First-principles data

At the GGA-PBEsol level, MnAu4In3 [I4/mmm] (remark: another spin order may be lower) shows a magnetic moment of 4.02 μB/formula unit.
At the HSE06 level, BaMg2Sb2 [P-3m1] shows a net magnetisation of 0.00 μB per formula unit.
At the r²SCAN level, GdC2 [I4/mmm] (remark: in its own antiferromagnetic order) shows a total spin moment of 0.00 μB per formula unit.
According to HSE06, Cu16Mg7FeO32 [No. 1] (remark: the magnetic order is undecided) has a total magnetic moment per formula unit of 4.00 μB.
According to r²SCAN, Li6O(O2)2 [No. 157] has a net magnetic moment of 0.00 μB/formula unit.
According to r²SCAN, CoPtNi6 [No. 123] (remark: another spin order may be lower) has a net moment per formula unit of 6.72 μB.
At the r2SCAN+U+rVV10 level, K2MnAuF8 [No. 12] (remark: the magnetic order is undecided) shows a net moment m per formula unit of 4.00 Bohr magnetons.
According to HSE06, LiBa2Mg2Al5N8 [P42/m] has a magnetic moment per formula unit of 0.00 μB.
According to HSE06+D3, LiAlTeSe [No. 33] has a net moment per formula unit of 0.00 μB.
At the r²SCAN level, Ti3PdIn2 [No. 123] shows a magnetic moment per formula unit of 0.00 μB.
At the TASK level, Ba2TbSbO6 [No. 225] (remark: other calculations of this phase find no net moment) shows a magnetic moment per formula unit of 6.0 μB.
At the GGA-PBEsol level, FeAsTe [No. 14] shows a net moment of 0.00 μB/formula unit.
At the r²SCAN level, YRhSb [No. 216] shows a magnetic moment of 0.00 μB/formula unit.
According to GGA-PBE, AgPO3 [No. 98] has a total magnetic moment of 0.00 μB per formula unit.
According to r2SCAN+rVV10, LiWO3F [No. 12] has a net moment per formula unit of 0.00 μB.
At the r2SCAN+rVV10 level, Zr2ICl5 [No. 38] shows a net moment m per formula unit of 0.00 Bohr magnetons.
At the r²SCAN level, TaMoFe4 [No. 164] shows a total magnetic moment of 8.07 μB per formula unit.
At the GGA-PBEsol level, Er2In2S [R-3m] (remark: another spin order may be lower) shows a net magnetic moment of 4.83 μB/formula unit.
According to rev-vdW-DF2, monoclinic MnSb2S4 (remark: other calculations of this phase find no net moment) has a magnetic moment of 5.00 μB/formula unit.
According to HSEsol, La3CuGeSe7 [No. 173] has a net magnetisation of 0.00 μB per formula unit.
At the r²SCAN level, ThDy [Pm-3m] (remark: not the ground state) shows a total spin moment per formula unit of 4.56 μB.
At the r²SCAN level, KBa3Ge4 [Pmm2] shows a magnetic moment per formula unit of 0.00 μB.
At the r²SCAN level, Sc3BCl3 [Pm-3m] shows a total magnetic moment per formula unit of 0.00 μB.
According to vdW-DF3-opt2, PbSb4Te7 [No. 164] has a net moment of 0.00 μB/formula unit.
According to GGA-PBE, YO(OH) [P21/m] has a net magnetisation of 0.00 μB per formula unit.
According to r²SCAN, LiBF4 [No. 4] has a total spin moment per formula unit of 0.00 μB.
At the HSEsol level, NaLi3Cl4 [No. 121] shows a net magnetic moment of 0.00 μB per formula unit.
According to GGA-PBEsol, FePt6Pd [No. 139] has a total magnetic moment of 0.00 μB per formula unit.
According to r²SCAN, CoNi5 [Amm2] has a magnetic moment of 5.59 μB per formula unit.
At the r2SCANh level, Mg2Pt3O8 [P63mc] shows a net magnetisation of 0.00 μB per formula unit.
According to r2SCAN+rVV10, BaPbS2 [No. 166] has a net magnetic moment of 0.00 μB/formula unit.
At the r²SCAN level, ZnTaNbO6 [No. 1] shows a total magnetic moment of 0.00 μB per formula unit.